DFT results

Task: estimate the Stillinger-Weber (force field) result for mercury sulfide (P3m1).
Answer: cell volume V 1005 Å³ and number of atoms in the cell 40

Task: estimate the GGA-PBE result for Li3Sb (Fm-3m).
Answer: cell volume V 280.8 Å³, number of formula units Z 4 and volume per atom 17.55 Å³

Task: estimate the SevenNet-0+D3(BJ) (machine-learned potential) result for potassium tantalate (Cmmm).
Answer: cell volume V (Z = 4) 271.0 Å³ and volume per atom 13.55 Å³

Task: estimate the r2SCAN+rVV10 result for V2MoSe6 (P-6m2).
Answer: cell volume V (9 atoms) 191.4 Å³

Task: estimate the MACE-MPA-0+D3(BJ) (machine-learned potential) result for zinc metasilicate (C2/m).
Answer: cell volume V (20 atoms) 205.3 Å³

Task: estimate the GGA-PBEsol result for CsRbNa2TiTe4 (P2).
Answer: cell volume V 364.3 Å³ and number of formula units Z 1

Task: estimate the r²SCAN result for Ba2Cu3Ag (P-3m1).
Answer: cell volume V (Z = 1) 159.5 Å³

Q: What does HSE give for Ba3GeN3H (P-6m2)?
A: The cell volume V is 153.4 Å³ and the number of atoms in the cell is 8.

Q: What does PET-MAD-S 1.6 (machine-learned potential) give for CaPbOPo (P4/nmm)?
A: The cell volume V (Z = 2) is 212.5 Å³.

Task: estimate the GGA-PBEsol result for wurtzite zinc oxide (P63mc).
Answer: cell volume V (Z = 2) 47.08 Å³ and volume per atom 11.77 Å³

Task: estimate the Stillinger-Weber (force field) result for Hg4SSe3 (P3m1).
Answer: cell volume V 218.7 Å³, number of formula units Z 1 and volume per atom 27.34 Å³

Q: What does HSE give for TaCuSi2 (P4/nmm)?
A: The cell volume V is 111.3 Å³ and the number of formula units Z is 2.

Q: What does r2SCAN+D3(BJ) give for C28H22O2S4 (P21/c)?
A: The cell volume V (Z = 2) is 1181 Å³.

Q: What does PET-OMat-S (machine-learned potential) give for Ca2MgPdZn (Imm2)?
A: The cell volume V (Z = 2) is 243.2 Å³.

Q: What does r2SCAN+rVV10 give for Li8NbO6 (P-1)?
A: The cell volume V (Z = 1) is 128.6 Å³.

Task: estimate the GGA-PBEsol result for Ti4NiRh (P4/mmm).
Answer: cell volume V (6 atoms) 86.79 Å³

Task: estimate the HSEsol result for RuPd5 (P-62m).
Answer: cell volume V 84.88 Å³ and number of formula units Z 1

Q: What does r2SCAN+U give for Na3MnI2Cl3 (P2/m)?
A: The cell volume V (18 atoms) is 495.2 Å³.

Task: estimate the HSEsol result for pyrochlore lanthanum hafnate.
Answer: cell volume V 1219 Å³ and number of atoms in the cell 88

Q: What does r²SCAN give for LiBaBeO(BO3) (P31c)?
A: The cell volume V is 184.3 Å³ and the number of formula units Z is 2.

Q: What does GGA-PBEsol give for NbWCO (P3m1)?
A: The cell volume V (4 atoms) is 49.92 Å³.

Q: What does rev-vdW-DF2 give for BTe (Fmm2)?
A: The cell volume V (16 atoms) is 339.9 Å³.

Q: What does r²SCAN give for Rb2GeCl4 (C2/m)?
A: The cell volume V (Z = 2) is 411.0 Å³ and the volume per atom is 29.36 Å³.

Task: estimate the r²SCAN result for AlGa4N3O3 (Pmm2).
Answer: cell volume V 132.7 Å³ and number of formula units Z 1

Q: What does r2SCAN+rVV10 give for Cs2CrSe2 (Ibam)?
A: The cell volume V (Z = 4) is 709.2 Å³ and the volume per atom is 35.46 Å³.

Task: estimate the MACE-MPA-0 (machine-learned potential) result for barium selenate (F-43m).
Answer: cell volume V (24 atoms) 448.2 Å³

Q: What does MACE-MPA-0 (machine-learned potential) give for Ti4ZrN4 (I4/m)?
A: The cell volume V (18 atoms) is 201.9 Å³.

Q: What does r2SCAN+rVV10 give for NH4MgBr3 (P63)?
A: The cell volume V (18 atoms) is 309.1 Å³.

Q: What does PET-OMAD-S (machine-learned potential) give for IrCuAl2 (P4/mmm)?
A: The cell volume V is 52.54 Å³ and the number of formula units Z is 1.

Q: What does GGA-PBE give for YGa2Sc9N12 (C2/m)?
A: The cell volume V (Z = 2) is 556.1 Å³.

Task: estimate the r2SCAN+U result for ScIrMo3O12 (R-3).
Answer: cell volume V (hexagonal axes, 102 atoms) 1866 Å³

Q: What does PET-OMAD-S (machine-learned potential) give for Hf5TaC6 (C2/m)?
A: The cell volume V is 287.3 Å³, the number of formula units Z is 2 and the volume per atom is 11.97 Å³.